Calculated properties

| Compound | Symmetry | System | Theory | Remark | net magnetization [μB/atom] |
|---|---|---|---|---|---|
| Rb3Ca4F12 | Im-3 | - | r2SCAN | - | 0.05 |
| EuLiSb | Pnma | - | r²SCAN+rVV10 | - | 2.33 |
| alpha-O | - | -3% isotropic strain within the (100) plane | LDA | - | 1.00 |
| BiGa$_{2}$P | I-42d | - | r2SCAN | - | 0.00 |
| Sr2NpHfO6 | C2/m | - | r2SCAN | - | 0.00 |
| VHf$_{2}$TiO$_{8}$ | C222 | lattice parameters set to TiHf$_{2}$NbO$_{8}$ values | SOGGA11 | - | 0.08 |
| Pd$_{5}$MnAl$_{4}$ | P4/mmm | - | PBEsol | not the ground state | 0.43 |
| AlBeAsSe | R3m | - | r²SCAN+rVV10 | - | 0.00 |